Calculated properties

Ca2MgIr4Ga3 (P-4m2, tetragonal) was studied in DFT-r2SCAN, where its V/N equals 18.4 Å^3/atom.
Sr3AuGa3Ge2 (P-62m, hexagonal) was studied in DFT-r2SCAN, where its bare plasma frequency ωpl equals 2.93 eV, its root mean square (RMS) electron velocity on the Fermi surface equals 6.03 ×10⁵ m/s, its product of resistivity and mean free path equals 35.9 ×10⁻¹⁶ Ω m², its minimum unscreened plasma frequency equals 2.60 eV, its largest principal value of ωp equals 3.49 eV and its ρλ along the most favorable axis equals 25.4 ×10⁻¹⁶ Ω m².
Within DFT-r2SCAN, CaCu3Si (I4mm, tetragonal) (fixed CaPt3Si cell) is found to have a mean nearest-neighbour distance of 2.561 Å and a d_avg (Cu site to first-shell neighbours) of 2.421 Å.
Within DFT-r2SCAN, La3Pd4 (R-3, rhombohedral) is found to have an E_form of -0.86 eV per atom.